Calculated properties

crystal, symmetry, theory, result
IrCu2Zn6, P-3m1, r2SCAN, width of hyperbolic range 0.00 eV; mean interband ε2 from 800 to 2500 nm 28
TaW4Mo, P-3m1, PET-OMAD-S (machine-learned potential), shear modulus (Hill average) 104.5 GPa; Young's modulus (Hill average) 277.7 GPa; elastic constant C11 407.0 GPa; elastic constant C12 201.7 GPa; elastic constant C13 199.8 GPa; elastic constant C33 411.8 GPa
Ru2IrPt2Au2, I4/mmm, r2SCAN, shear modulus 77 GPa; Young's modulus 209 GPa
MnV3Se6, R3, r2SCAN, mean Bader charge (Mn) 1.18 e; mean Bader charge (V) 1.37 e; mean Bader charge (Se) -0.88 e